Computed values

When AuSnSbTe$_{3}$ [#11] is calculated with r2SCAN+rVV10, the tin electric field gradient (V$_{zz}$) is 6.21 ×10²¹ V/m², the EFG asymmetry parameter η at the Sn site is 0.69, the antimony electric field gradient (V$_{zz}$) is 1.60 ×10²¹ V/m², the EFG asymmetry parameter η at the Sb site is 0.95, the magnitude of the Sb quadrupole coupling constant is 21.0 MHz and the highest-frequency Sb NQR line is 5.59 MHz.

We ran DFT (r2SCAN) on Ag$_{8}$P [#139] and found that its ⟨V$_{Bader}$⟩(Ag) is 16.9 Å^3 and its ⟨V$_{Bader}$⟩(P) is 18.7 Å^3.

We ran DFT (r2SCAN) on Ba$_{3}$Br$_{2}$F$_{4}$ [#139] and found that its bromine electric field gradient (V$_{zz}$) is -1.99 ×10²¹ V/m², its EFG asymmetry parameter η at the Br site is 0.00, its magnitude of the Br quadrupole coupling constant is 14.9 MHz, its highest-frequency Br NQR line is 7.44 MHz, its fluorine electric field gradient (V$_{zz}$) is 1.02 ×10²¹ V/m² and its EFG asymmetry parameter η at the F site is 0.55.

When InMoO$_{4}$ [#14] is calculated with hybrid DFT (HSE06), the theoretical band gap is 1.71 eV.

When Tl$_{2}$MgBrCl$_{3}$ [#71] is calculated with r2SCAN+rVV10, the centroid of the occupied Cl 3p PDOS (E$_{VBM}$ = 0) is -1.80 eV.

When Al$_{7}$As$_{2}$Sb$_{5}$ [#160] (-2% uniaxial strain along [11-20]) is calculated with hybrid DFT (HSE06), the frequency of the lowest Γ-point optical mode (negative values denote imaginary frequencies) is 32.90 cm⁻¹.

When C$_{4}$H$_{8}$N$_{12}$Se$_{6}$ [#14] is calculated with HSE06+D3(BJ), the theoretical band gap is 0.24 eV.

We ran DFT (r2SCAN) on ScHf$_{5}$Fe$_{6}$ [#71] and found that its optical absorption per unit volume of a small spherical particle in water between 400 and 700 nm is 9.2 μm²/μm³ and its optical absorption per unit volume of a small spherical particle in water between 700 and 1350 nm is 3.3 μm²/μm³.

When Cr$_{2}$IrSe$_{5}$ [#62] is calculated with r2SCAN+rVV10, the ρ is 7.25 g/cm³, the energy relative to competing phases is 16 meV/atom and the cohesive energy per atom is 4.24 eV/atom.

When the junction between Si$_{1-x}$Ge$_{x}$ (x = 0.84375) and Si$_{1-x}$Ge$_{x}$ (x = 0.53125) (substrate: Si$_{0.15625}$Ge$_{0.84375}$(001)) is calculated with HSE06 with spin–orbit coupling, the conduction band discontinuity ΔE$_{c}$ (positive if higher in the second layer) is -0.313 eV, the valence band discontinuity ΔE$_{v}$ (positive if higher in the first layer) is 0.190 eV, the theoretical band gap E$_{g}$ of the first layer is 0.903 eV and the theoretical band gap E$_{g}$ of the second layer is 0.779 eV.

We ran HSE06 with spin–orbit coupling on p-type conduction in GaP (gallium phosphide) and found that its Seebeck coefficient α for a doping density of 1e+18/cm³ at room temperature is 502 uV/K, its Seebeck coefficient α for a doping density of 1e+19/cm³ at room temperature is 310 uV/K, its Seebeck coefficient α for a doping density of 1e+20/cm³ at room temperature is 147 uV/K and its Seebeck coefficient α for a doping density of 1e+21/cm³ at room temperature is 42 uV/K.

We ran DFT (r2SCAN) on NbVB [#139] and found that its d$_{NN}$(V–V) is 2.35 Å, its V–B nearest-neighbor distance is 2.37 Å and its Nb–B nearest-neighbor distance is 2.44 Å.